Simulation summary

At the DFT-PBEsol level, HfNiGe [F-43m] shows a cell volume (12 atoms) of 194.8 Å³.
At the TM level, tetragonal CrPt [P4/mmm] shows a cell volume of 26.52 Å³ and a number of formula units Z of 1.
At the DFT-r2SCAN level, monoclinic YSc2Ge [P21/m] shows a cell volume (Z = 2) of 195.2 Å³.
At the DFT (LDA) level, tetragonal TiTaCo2Ge2 [P4mm] shows a cell volume (6 atoms) of 80.55 Å³ and a volume per atom of 13.43 Å³.
According to DFT-r2SCAN, trigonal NaSn2F9 [P-3c1] has a cell volume of 348.0 Å³ and a number of formula units Z of 2.
According to DFT-r2SCAN, Zr3IrGa3Ge2 [P-62m] has a cell volume of 155.8 Å³ and a number of atoms in the cell of 9.
At the DFT-r2SCAN level, rhombohedral Ba2AgReO6 [R-3] shows a cell volume (hexagonal axes, Z = 3) of 450.9 Å³.
According to DFT-PBEsol, cubic TbPtBi [F-43m] has a cell volume (12 atoms) of 296.2 Å³ and a volume per atom of 24.69 Å³.